DFT results

## Cs2CoBr2F2 (C2/m)
r2SCAN+U+rVV10 shifted to the HSE06 gap results
zero-frequency electronic refractive index: 1.70
ε_∞: 2.88
index of refraction n for 589 nm light: 1.72
long-wavelength birefringence: 0.061
birefringence at a wavelength of 589 nm: 0.069
Abbe value: 43

## amorphous Ga0.28Ge0.22Te0.15Se0.35
r²SCAN results
remark: a learned potential made the glass
ε(0): 16.8

## CePO4 (001) (#14), terminated by O over 2 O
r2SCAN+U results
occupied surface-state energy relative to the VBM: 0.10 eV
direction-averaged surface stress (tensile positive): 1.9 N/m

## ErMn2 (#194)
r²SCAN results
average QTAIM charge of Er: 1.29 e
average QTAIM charge of Mn: -0.64 e

## SrCu5P2 (Immm)
r²SCAN results
real part ε_1 of the complex permittivity for 633 nm light: 3.9
ε″(633 nm): 5.9

## SrPt2Al2 (#139)
r²SCAN results
average QTAIM charge of Sr: 1.41 e
average QTAIM charge of Pt: -2.61 e
average QTAIM charge of Al: 1.91 e

## Ba4Te3S (P2/c)
r2SCAN+rVV10 results
elastic stiffness C11: 60.6 GPa
elastic stiffness C12: 18.4 GPa
elastic stiffness C13: 26.2 GPa
elastic stiffness C22: 60.3 GPa
elastic stiffness C23: 26.2 GPa
elastic stiffness C33: 52.4 GPa

## Y3Se4 (#12)
r2SCAN+rVV10 results
Im ε_inter at ħω = 0.5 eV: 2.4
Im ε_inter at ħω = 0.75 eV: 2.9
Im ε_inter at ħω = 1 eV: 2.7
Im ε_inter at ħω = 1.25 eV: 2.6
Im ε_inter at ħω = 1.5 eV: 0.99
Im ε_inter at ħω = 2 eV: 0.58

## K3NdV2O8 (#11)
r²SCAN results
2p orbital population per O atom (occupied states): 4.9
occupied O 2p band centre relative to the VBM: -1.72 eV

## In2CrBr4 (#139)
r2SCAN+U+rVV10 results
magnetization: 0.21 T
degree of spin polarisation at the Fermi energy: 100 %

## PbBiPuO6 (#163)
r²SCAN results
magnetic moment per atom: 0.00 μB per atom

## Ag(001)/cuprite-structured Cu2O(111) interface
r2SCAN+rVV10 results
remark: this method failed a lab check: a work of adhesion's change between two substrates
work of separation W_sep: 1.64 J m⁻²
work of adhesion (capped at twice the metal surface energy): 1.64 J m⁻²
equilibrium wetting angle θ_eq: 75 deg

## BaBi3 (#12)
r2SCAN+rVV10 results
bulk modulus B: 31 GPa

## V2MoMn3 (P4/mmm)
r²SCAN results
V_zz at the V nucleus: -0.17 ×10²¹ V/m²
EFG asymmetry parameter η at the V site: 0.00
magnitude of e²qQ/h at the V site: 0.208 MHz
highest V NQR frequency: 0.045 MHz
V_zz at the Mo nucleus: 1.11 ×10²¹ V/m²
EFG asymmetry parameter η at the Mo site: 0.00

## Mg2Au8Sb (#12)
r²SCAN results
density of states at the Fermi level: 0.30 per eV per atom

## MgCd2Sc6Al3 (#12)
r²SCAN results
mass per unit volume: 4.011 g/cc
average nearest-neighbor distance: 2.967 angstrom
a-axis length: 9.765 angstrom
b-axis length: 6.943 angstrom
c-axis lattice parameter: 7.736 angstrom
lattice angle β of the conventional cell: 108.8 deg